DFT results

crystal & space group & functional & result \\
\hline
Sr4MgZn3 & I4/mmm & DFT-PBEsol & unit cell volume 945.8 Å³; number of formula units Z 4 \\
CaAu6Bi2 & P3m1 & DFT-r2SCAN & unit cell volume (Z = 2) 385.4 Å³; volume per atom 21.41 Å³ \\
TiNb$_2$N$_3$ & I4/mmm & DFT-PBEsol & unit cell volume (Z = 2) 121.5 Å³ \\
CaInSiH & P3m1 & rSCAN & unit cell volume 79.19 Å³; number of atoms in the cell 4 \\
face-centered cubic Pt & - & DFT-PBE & unit cell volume 62.58 Å³; number of atoms in the cell 4 \\
TlMgBiBr$_6$ & P312 & DFT (LDA) & unit cell volume 289.6 Å³; number of atoms in the cell 9; volume per atom 32.17 Å³ \\
RhCu$_3$Al$_6$ & P3m1 & DFT-r2SCAN & unit cell volume 147.9 Å³; number of atoms in the cell 10 \\
Sr$_{16}$Ni$_{15}$MnO$_{48}$ & Cm & r²SCAN+U & unit cell volume (160 atoms) 1931 Å³; volume per atom 12.07 Å³ \\
B2In2PAs3 & Cm & DFT-HSE06 & unit cell volume (Z = 2) 317.8 Å³ \\
NiCu$_3$ & P4/mmm & DFT-PBEsol & unit cell volume (Z = 1) 44.42 Å³; volume per atom 11.10 Å³ \\
La$_4$Zn$_4$SiGe$_3$ & C2 & MACE-MPA-0 (machine-learned potential) & unit cell volume 556.6 Å³; number of atoms in the cell 24 \\
URhGa$_5$ & P4/mmm & DFT-r2SCAN & unit cell volume 123.5 Å³; number of atoms in the cell 7 \\
V & Im$\bar{3}$m & DFT-PBEsol & unit cell volume (2 atoms) 25.95 Å³ \\
YCu$_2$Si & Pnma & DFT-r2SCAN & unit cell volume (Z = 4) 257.9 Å³; volume per atom 16.12 Å³ \\
WMnB & Pnma & DFT-r2SCAN & unit cell volume (12 atoms) 127.6 Å³ \\
CaS$_2$ & Immm & DFT-HSE06 & unit cell volume 141.2 Å³; number of formula units Z 2 \\